Calculated properties

intermetallic MgZnGaAl2 [I4mm] by PET-OMAD-S (machine-learned potential) => formation enthalpy -0.04 eV atom⁻¹
Ru2Co2Cu4Al7Cd [I4mm], close pair by MACE-MPA-0 (machine-learned potential) => E_int of the pair (< 0 for attraction) -1.011 eV
cubic bismuth tin oxide, hole-type charge carriers by HSE06 with spin–orbit coupling => Seebeck coefficient at 600 K and a carrier concentration of 1e+18 cm⁻³ 835 uV/K, Seebeck coefficient at 600 K and a carrier concentration of 1e+19 cm⁻³ 637 uV/K, Seebeck coefficient at 600 K and a carrier concentration of 1e+20 cm⁻³ 438 uV/K, Seebeck coefficient at 600 K and a carrier concentration of 1e+21 cm⁻³ 236 uV/K
ordered EuRh2As0.5P1.5 [Amm2] by DFT (PBEsol) (remark: doubtful) => DOS within ~0.2 eV of EF 0.930 states/eV per atom